KNa3F4 (space group Pm-3m) was studied in DFT-LDA (remark: doubtful: it includes the strain energy of another functional's geometry), where its E_mix (ref. NaF and KF, both Fm-3m) equals 74.80 meV per atom.